Calculated properties

crystal	symmetry	case	method	remark	result
LiUSb₂S₆	P2₁/c, No. 14	121Sb Mössbauer spectrum	r2SCAN+rVV10	-	Sb isomer shift relative to InSb -6.49 mm/s; Sb Mössbauer quadrupole coupling constant e²qQ 6.34 mm/s; Vzz at the Sb nucleus -14.5 ×10²¹ V/m²; η of the EFG at Sb 0.17
In₀.₁₂₅Al₀.₇₅Ga₀.₁₂₅N/AlN heterostructure, pseudomorphic on Al₀.₂₅Ga₀.₇₅N(0001)	-	-	HSE06 + SOC	-	Ec(AlN) - Ec(In₀.₁₂₅Al₀.₇₅Ga₀.₁₂₅N) 0.913 eV; theoretical bandgap of In₀.₁₂₅Al₀.₇₅Ga₀.₁₂₅N 4.11 eV; theoretical bandgap of AlN 5.22 eV
C₆H₆Au₂N₄Sn	C2/c, No. 15	-	r2SCAN+rVV10	-	K/μ 2.45; longitudinal sound velocity 2.74 km/s; transverse acoustic velocity 1.41 km/s; Debye velocity 1.58 km/s; θ_Debye 190 K; κ_min 0.50 W m-1 K-1
Pt₂Ge/BeTe(001)	-	-	r2SCAN with HSE06 band edges	this method failed a lab check: a barrier's change between two contacts on one III–V crystal; this method failed a lab check: a barrier's change between two nitrides or other such compounds on Si or Ge	ΦBn 1.97 eV; ΦBp 0.443 eV
Mo₂Fe₃Si	P6₃/mmc, No. 194	-	r2SCAN	-	heat of formation -0.18 eV per atom
Zr5C3N2	R-3m	-	r2SCAN	-	imaginary part of the interband dielectric function at 3 eV 6.9; imaginary part of the interband dielectric function at 5 eV 9.7
Sn(100) on CeO2(111) (fluorite structure)	-	-	r2SCAN+rVV10	this method failed a lab check: a work of adhesion's change between two substrates	work of separation W_sep 0.82 J m⁻²; Wad (capped at 2γ_metal) 0.82 J m⁻²; angle of contact 68 °
CdMn₂SnCl₈	P2/m, No. 10	-	r2SCAN+U+rVV10	-	m*h (∥ [101̄]) 0.72 m0; hole effective mass along the b axis 1.6 m0; hole mass mh at 4 degrees from [101] 5.1 m0